Simulation summary

[r²SCAN+U] triclinic CrMnO3 in P-1, No. 2: average Bader volume of Mn = 8.0 Å^3, average Bader volume of Cr = 7.7 Å^3, average Bader volume of O = 11.5 Å^3
[r²SCAN with HSE06 band edges] tetragonal MgAs2 in I4_122, No. 98, Sn_As, at the chemical potential limit most favorable to the defect: E_f(q = +3, E_F = E_VBM) = 0.87 eV, E_f(q = +2, E_F = E_VBM) = 1.56 eV, E_f(q = +1, E_F = E_VBM) = 1.21 eV, E_f(q = 0, E_F = E_VBM) = 1.64 eV, E_f(q = -1, E_F = E_VBM) = 2.39 eV
[r²SCAN] monoclinic Tc2O5 in C2/c, No. 15: magnetic moment per atom = 0.00 μ_B/atom
[r²SCAN+rVV10] PdSb2(110) covered by CoGa3(100): W_sep = 2.04 J/m2, shortest nearest-neighbor distance across the interface = 2.43 Å, contact potential difference Φ(CoGa3) − Φ(PdSb2) = 0.06 eV
[r²SCAN] GaScAl2N4 in Cm: mean atomic volume = 9.4 Å^3/atom
[r²SCAN+U] cubic MoK3F6 in Fm-3m, No. 225: θ_CW = -0.91 K
[r²SCAN] tetragonal Zn3Cu12Si in P4/mmm, No. 123: imaginary part of the interband dielectric function at 0.5 eV = 93, imaginary part of the interband dielectric function at 0.75 eV = 35, imaginary part of the interband dielectric function at 1 eV = 13, imaginary part of the interband dielectric function at 1.25 eV = 11, imaginary part of the interband dielectric function at 1.5 eV = 7.2, imaginary part of the interband dielectric function at 2 eV = 5.3
[r²SCAN+rVV10] C4H7NO4 in C2/c: C 2p orbital occupancy per atom = 2.4, occupied C 2p band centre relative to the VBM = -5.17 eV, H 1s orbital occupancy per atom = 0.6, occupied H 1s band centre relative to the VBM = -5.97 eV, O 2p orbital occupancy per atom = 4.7, occupied O 2p band centre relative to the VBM = -2.92 eV
[r²SCAN] Y8BiSc18N27 in P-3m1, (02-21) surface: surface energy = 1.48 J/m2
[r²SCAN with HSE06 band edges] monoclinic ZnTiB2O6 in P2_1/c, No. 14, Al_Zn (remark: further charges may be stable): (+/0) level relative to the valence band maximum = 3.37 eV, (+/0) level's depth below the conduction band minimum = 1.01 eV
[r²SCAN] rhombohedral Sn4SSeTe2 in R-3m, No. 166, at a pressure of 3 GPa: wavenumber of the lowest-lying optical phonon at the Brillouin zone centre (negative if imaginary) = -27.88 cm^-1
[r²SCAN+SOC] tetragonal Pt4Ru5 in I4/mmm, No. 139: mean atomic volume = 14.3 Å^3/atom
[r²SCAN] monoclinic Rb2GeB4O9 in P2_1, No. 4: bandgap (r2SCAN, SOC not included) = 4.89 eV
[EAM (force field)] Ti8Co3Cu in C222 (remark: doubtful: it relaxed to a cell whose proportions differ from the given one's by over 8%; without LO-TO splitting): maximum zone-center phonon frequency (no LO-TO splitting) = 338 cm^-1
[r²SCAN] tetragonal Cr2PmNaO8 in I-4m2, No. 119: energy offset between the first and second valence bands = 0.04 eV
[r²SCAN] LiPd6Pb in P63/mmc, (10-11) surface: surface energy = 1.20 J/m2
[r²SCAN+rVV10] tetragonal ZrHfFeS5 in P4/nmm, No. 129: maximum local magnetic moment = 3.27 μB, magnetization = 0.02 T, absolute spin polarisation at the Fermi level = 11 %, energy change from FM to the most stable non-FM ordering = -259 meV per magnetic atom
[r²SCAN] La2RhCuZn4 in Amm2: imaginary part of the interband dielectric function at 0.5 eV = 57, imaginary part of the interband dielectric function at 0.75 eV = 38, imaginary part of the interband dielectric function at 1 eV = 32, imaginary part of the interband dielectric function at 1.25 eV = 29, imaginary part of the interband dielectric function at 1.5 eV = 24, imaginary part of the interband dielectric function at 2 eV = 21
[GGA-PBEsol] orthorhombic VTa2B4 in Immm, No. 71: ΔH_f = -0.80 eV per atom
[r²SCAN] Ca3ZnAl in Cmcm: imaginary part of the interband dielectric function at 0.5 eV = 53, imaginary part of the interband dielectric function at 0.75 eV = 37, imaginary part of the interband dielectric function at 1 eV = 25, imaginary part of the interband dielectric function at 1.25 eV = 20, imaginary part of the interband dielectric function at 1.5 eV = 14, imaginary part of the interband dielectric function at 2 eV = 7.5
[r²SCAN + spin-orbit coupling] orthorhombic SiTe in Cmc2_1, No. 36, free holes (remark: The undoped crystal's own electrons and holes change the coefficient by 10 μV/K or more up to 10¹⁸ per cm³ at 600 K and up to 10¹⁹ at 900 K, and the second set's often at heavier doping and lower temperature too. Those values, of which some even have their sign reversed, hang on the gap, and on giving electrons and holes the same relaxation time. r2SCAN usually makes a gap too narrow. HSE06 gives these bands a gap of 0.91 eV): maximum power factor divided by relaxation time at 300 K = 22 ×10¹⁰ W/(m K² s), maximum power factor divided by relaxation time at 600 K = 49 ×10¹⁰ W/(m K² s), maximum power factor divided by relaxation time at 900 K = 70 ×10¹⁰ W/(m K² s)
[GGA-PBEsol] tetragonal MgCu2SiTe4 in I-42m, No. 121: ΔH_f = -0.23 eV per atom
[HSEsol] ecandrewsite (TiZnO3), (0001)-plane biaxial strain: +3%: calculated bandgap energy = 4.65 eV [measured: unstrained TiZnO3 (R-3): band gap 3.06 eV]
[r²SCAN + spin-orbit coupling] Cu4MnS4 in I-42m: magnetocrystalline anisotropy K = -0.052 MJ/m³, MCA energy = -0.049 meV per magnetic atom, spin-only saturation magnetization μ₀M_s = 0.23 T
[PET-OMAD-S (machine-learned potential)] tetragonal Nb4Ta3 in I4/mmm, No. 139, (001)-plane biaxial strain: -0.8% (remark: without LO-TO splitting): maximum zone-center phonon frequency (no LO-TO splitting) = 195 cm^-1
[r²SCAN] Ba12Ir2Au5 in C2/m: ΔH_f = -0.51 eV per atom
[MACE-MPA-0 (machine-learned potential)] Mg2Ir2Al in Immm: G_VRH = 52.37 GPa, aggregate Young's modulus Y (VRH) = 137.3 GPa, Voigt-Reuss-Hill Poisson ratio ν_VRH = 0.311, aggregate compressional wave velocity V_P = 4.623 km/s, aggregate shear-wave velocity V_S = 2.423 km/s, θ_D^el = 313.0 K
[HSE06 + spin-orbit coupling] BaMg2Ge2 in I4/mmm: intrinsic electrical conductivity divided by the relaxation time at 300 K = 73 ×10¹⁸ per Ω m s, intrinsic electrical conductivity divided by the relaxation time at 600 K = 77 ×10¹⁸ per Ω m s, intrinsic electrical conductivity divided by the relaxation time at 900 K = 85 ×10¹⁸ per Ω m s
[r²SCAN+U] triclinic ZrScCoO5 in P-1, No. 2: mean atomic volume = 10.8 Å^3/atom
[r²SCAN+rVV10 with HSE06 band edges] triclinic ScPSe3S in P-1, No. 2, Mg_Sc, at the chemical potential limit most favorable to the defect (remark: further charges may be stable): E_f(q = 0, E_F = E_VBM) = 1.23 eV, E_f(q = -1, E_F = E_VBM) = 1.96 eV
[r²SCAN] hexagonal IrHf3C2 in P6_3/mmc, No. 194, (10-10) facet: surface energy = 1.90 J/m2
[r²SCAN+rVV10] Pd(111) in contact with orthorhombic perovskite-structured CaTiO3(001) (remark: this method failed a lab check: a work of adhesion's change between two substrates): W_sep = 1.21 J/m2, work of adhesion (capped at twice the metal surface energy) = 1.21 J/m2, contact angle (CA) = 111 °